Calculated properties

compound; symmetry; functional; result
GaAg₂Mg; P6₃/mmc; DFT-r2SCAN; formation energy -0.12 eV/atom
PtBaGeSi₂; I4mm; DFT-r2SCAN; "permittivity at 633 nm (ε1) 2.3; permittivity at 633 nm (ε2) 12"
UNiBa₂O₆; Fm3̄m; r2SCAN+U; "highest phonon frequency 740 cm-1; mean phonon frequency 268 cm-1; Debye temperature of the mean phonon frequency 515 K; widest phonon gap 57 cm-1; zero point energy 49.9 meV/atom; isochoric specific heat at 298 K 0.316 J/(g K)"
MoSi₅C₆; P3m1; MACE-MPA-0 (machine-learned potential); lowest optical phonon at the zone centre (negative if imaginary) 90.33 cm⁻¹